Within PBEsol, LaPt₂Si [R-3m, rhombohedral] is found to have a volume of the unit cell (hexagonal axes) of 237.5 Å³ and a number of formula units Z of 3.
Lu2Ti2O5Se2 [I4/mmm] was studied in HSE06, where its volume of the unit cell (22 atoms) equals 339.0 Å³ and its volume per atom equals 15.41 Å³.
Within EAM (force field), FeCoNi₂ [P-3m1, trigonal] is found to have a volume of the unit cell (4 atoms) of 44.41 Å³.
Within r2SCAN, ZrTi₆Sn₂Si₂ [R3m, rhombohedral] is found to have a volume of the unit cell (hexagonal axes, 33 atoms) of 583.4 Å³ and a volume per atom of 17.68 Å³.
Within HSE06, MoRu2Ni2 [Fmm2] is found to have a volume of the unit cell of 251.3 Å³ and a number of formula units Z of 4.
Ba7AuBi2O2 [I4/mmm] was studied in r²SCAN+rVV10, where its volume of the unit cell (24 atoms) equals 819.4 Å³.
Within r2SCAN, Sr2IrNiO6 [I4/m] is found to have a volume of the unit cell of 241.3 Å³, a number of formula units Z of 2 and a volume per atom of 12.07 Å³.
Within PBEsol, In₇PAs₆ [R3, rhombohedral] is found to have a volume of the unit cell (hexagonal axes) of 1167 Å³, a number of formula units Z of 3 and a volume per atom of 27.78 Å³.
Within r2SCAN, LaTaN₂O [Ima2, orthorhombic] is found to have a volume of the unit cell (Z = 4) of 265.3 Å³ and a volume per atom of 13.26 Å³.
Within r²SCAN+rVV10, CsKPaBr₆ [P-31c, trigonal] is found to have a volume of the unit cell of 779.2 Å³ and a number of formula units Z of 2.
Within LDA, AlF3 [Pm-3m] is found to have a volume of the unit cell (4 atoms) of 45.34 Å³.
CaV2O6 [C2/c] was studied in r²SCAN+rVV10, where its volume of the unit cell (36 atoms) equals 424.8 Å³.
nickel monosilicide [Fm-3m, cubic] was studied in r2SCAN, where its volume of the unit cell equals 104.2 Å³ and its number of atoms in the cell equals 8.
Within AM05, Ca₂AlNbO₆ [Fm-3m, cubic] is found to have a volume of the unit cell of 450.1 Å³ and a number of formula units Z of 4.
beta-tritin tetranitride was studied in PBEsol, where its volume of the unit cell (Z = 2) equals 232.2 Å³ and its volume per atom equals 16.58 Å³.
CaH₄O₂BrCl [Cm, monoclinic] was studied in SOGGA11-X, where its volume of the unit cell equals 325.2 Å³ and its number of formula units Z equals 2.
Within r2SCAN, Sr₂IrO₃ [Immm, orthorhombic] is found to have a volume of the unit cell (Z = 2) of 181.7 Å³ and a volume per atom of 15.14 Å³.
Within PET-MAD-S 1.6+D3(BJ) (machine-learned potential), ZnCdSi2As4 [I-4] is found to have a volume of the unit cell of 357.5 Å³, a number of formula units Z of 2 and a volume per atom of 22.34 Å³.
Within r2SCAN, Rb2SiO3 [P21/c] is found to have a volume of the unit cell (Z = 12) of 1353 Å³ and a volume per atom of 18.79 Å³.
Within PET-MAD-S 1.6 (machine-learned potential), AlGaN2 [P3m1] is found to have a volume of the unit cell of 43.61 Å³ and a number of atoms in the cell of 4.
Ti₇Ge₄ [R-3m, rhombohedral] was studied in PBEsol, where its volume of the unit cell (hexagonal axes, 33 atoms) equals 520.6 Å³ and its volume per atom equals 15.78 Å³.
PtAu [R-3m, rhombohedral] was studied in r2SCAN, where its volume of the unit cell (hexagonal axes, Z = 3) equals 97.86 Å³.
Within r2SCAN, Ba₆Ir₂Au [P-31m, trigonal] is found to have a volume of the unit cell (9 atoms) of 393.7 Å³ and a volume per atom of 43.74 Å³.
IrSbTe [P2₁3, cubic] was studied in r²SCAN+D4, where its volume of the unit cell equals 265.2 Å³ and its number of atoms in the cell equals 12.
Within PBE, Cs5AgSe3 [P-62m] is found to have a volume of the unit cell of 430.0 Å³, a number of formula units Z of 1 and a volume per atom of 47.77 Å³.
Within r2SCAN, Mg2GeSiP4 [I-4] is found to have a volume of the unit cell of 342.2 Å³ and a number of atoms in the cell of 16.
Within r²SCAN+rVV10, CuNbCO₅ [Pbca, orthorhombic] is found to have a volume of the unit cell of 691.2 Å³ and a number of formula units Z of 8.
Within PBEsol, Ba₂LuAgO₄ [P4/mmm, tetragonal] is found to have a volume of the unit cell (Z = 1) of 152.3 Å³.
zincblende aluminum monophosphide was studied in PBEsol, where its volume of the unit cell (Z = 4) equals 163.6 Å³ and its volume per atom equals 20.45 Å³.
Within r2SCAN, Ni₆AlGe [P4/mmm, tetragonal] is found to have a volume of the unit cell of 87.92 Å³ and a number of formula units Z of 1.
Within r2SCAN, yttrium palladium borocarbide [I4/mmm, tetragonal] is found to have a volume of the unit cell (12 atoms) of 151.9 Å³.
Within PBE, ZrSi₂O₆ [C222, orthorhombic] is found to have a volume of the unit cell (Z = 2) of 313.3 Å³.